Simulation summary

## palladium homoepitaxy on the (100) surface at a growth temperature of 445 K and a growth rate of 0.01 ML/s
DFT-PBE results
terrace diffusion barrier Ed: 0.730 eV

## Cu/Rh(100) grown at 330 K with a flux of 0.05 ML s⁻¹
DFT-PBE results
terrace diffusion barrier Ed: 0.592 eV
barrier for diffusion down a step: 0.484 eV